Simulation summary

CaLaPd₅Si₂ (P4/mmm) by r²SCAN => states at the Fermi level per eV per atom of its element (Ca 3d) 0.42, states at the Fermi level per eV per atom of its element (La 5d) 0.28, states at the Fermi level per eV per atom of its element (La 4f) 0.045, states at the Fermi level per eV per atom of its element (Pd 4d) 0.21, states at the Fermi level per eV per atom of its element (Si 3p) 0.58
amorphous Nb59Ta24Ge17 oxide by r2SCAN+rVV10 (remark: a learned potential made the glass) => density 4.997 g/cm³, Young's modulus 76.274 GPa, mean coordination of the cations 5.402, mean bond length 1.931 Å, formation energy -2.710 eV/atom
Co₂Sn₃Te₃ (R3̄), (011̄2)-oriented surface, terminated by half a layer of Sn, with Te beneath, from the bulk band edges by r²SCAN => surface ionization energy 4.67 eV
Na₄O₄Pb (P1̄), native O interstitial (Oᵢ) by r2SCAN with HSE06 band edges => transition level above valence band (+1/0) 1.33 eV, transition level below conduction band (+1/0) 1.48 eV, transition level above valence band (0/-1) 1.93 eV, transition level below conduction band (0/-1) 0.89 eV
GaLaRh₂ (Pmmn) by r²SCAN => reflectance (450 nm) 51 %, reflectance (550 nm) 56 %, reflectance (633 nm) 58 %, reflectance (650 nm) 57 %
monoclinic HfO₂, Li-C pair (Liᵢ–C_O) by r²SCAN (remark: the host may rearrange around C_O–Li_i(+7); C_O–Li_i(+7) may not be converged) => metastable transition level above valence band (+7/+6) 1.81 eV
Cl₆Cs₂GaNp (Fm3̄m) by r2SCAN+rVV10 => net moment 0.00 μB per atom
CaCu₂P₄ (Fddd) by r²SCAN => resistivity times mean free path along worst axis 96.2 ×10⁻¹⁶ Ω m²
C₂₈H₂₆N₄NiO₁₀ (P1̄) by HSE06 => calculated least direct gap 3.61 eV
Tl3OBr (P63/mmc) by r2SCAN+rVV10 => energy of formation -0.78 eV per atom
C₁₀H₁₂N₂O₈S₂ (P1̄), -1% biaxial strain parallel to (001) by r2SCANh => calculated smallest direct gap 4.768 eV
GaSiS3 (P-31m), holes by r2SCAN with spin–orbit coupling => highest power factor over relaxation time (300 K) 21 ×10¹⁰ W/(m K² s), highest power factor over relaxation time (600 K) 36 ×10¹⁰ W/(m K² s), highest power factor over relaxation time (900 K) 46 ×10¹⁰ W/(m K² s)
Al₅Ba₂SnSr₃ (P6̄m2) by r²SCAN => wavelength (dip in reflectance) 540 nm, reflectance (dip in reflectance) 50 %
Cr₂O₆U (P3̄1m) by r2SCAN+U => rms displacement along one axis at 298 K (Cr) 0.056 Å, rms displacement along one axis at 298 K (U) 0.049 Å, rms displacement along one axis at 298 K (O) 0.073 Å
PSbSnZn (I2₁2₁2₁) by r2SCAN+rVV10 => bulk modulus 60 GPa
Cu₂Ni₅Sb (I4/mmm) by r²SCAN => resistivity times mean free path along worst axis 12.7 ×10⁻¹⁶ Ω m²
Pt₄ScSr₂YZn₂ (C222) by LDA => energy of formation -0.85 eV per atom
As₃Ga₄P (P4̄3m), vacancy on the As sublattice (VAs), at the allowed chemical potentials that minimize its formation energy by r2SCAN with HSE06 band edges => formation energy with Fermi level at valence band top (charge -3) 6.78 eV
HfIr2Zn (P4/mmm) by r²SCAN => energy of formation -0.79 eV per atom
amorphous Ge0.9Y0.1O1.95 on GaN by dielectric-dependent PBE0 (remark: a learned potential made the glass) => calculated insulator gap 6.252 eV
YMgPd2Ga2 (P-3m1) by r²SCAN => resistivity times mean free path along worst axis 13.7 ×10⁻¹⁶ Ω m²
ZrTiNb14 (Cmmm) by r²SCAN => absorption of a small sphere in water (400 to 700 nm) 14 μm²/μm³, absorption of a small sphere in water (700 to 1350 nm) 3.6 μm²/μm³
B2 ScPt (Pm-3m) by r²SCAN => permittivity at 633 nm (ε1) -7.4, permittivity at 633 nm (ε2) 7.5
B₂MgMn₂O₆ (R3) by r2SCAN+U => hole mass (in the ab plane) 6.1 m_e, hole mass (along c) 4.5 m_e
CaSb₂Sr₃ (Immm) by r2SCAN+rVV10 => mean Bader charge (Sr) 1.28 e, mean Bader charge (Ca) 1.16 e, mean Bader charge (Sb) -2.13 e
Ge₂Hf₂Ni₄ScSi₂ (Immm) by r²SCAN => permittivity at 633 nm (ε1) 6.8, permittivity at 633 nm (ε2) 20
Ba3SeTe2 (Immm) by AFQMC => cohesive energy 4.327 eV/atom
O₄₇SSi₁₆Ti₈ (P1) by r2SCANh => density 3.18 g/cm³
HgIn₂Te₄ (I4̄2m) by r2SCAN+rVV10 => energy of formation -0.38 eV per atom
Ba5LaPt4 (C2/m) by r²SCAN (remark: metallic, and in good metals electrons carry most of the heat) => bulk over shear modulus 2.06, longitudinal sound speed 2.45 km/s, transverse sound speed 1.33 km/s, mean sound speed 1.48 km/s, Debye temperature 131 K, minimum lattice thermal conductivity 0.25 W/(m K)
cubic perovskite Cl₃CsMg, under an applied pressure of 1 GPa by HSE06+BSE => refractive index at 589 nm with excitons 1.863
Au₄InPd (C2/m) by r²SCAN => states at the Fermi level 0.30 per eV per atom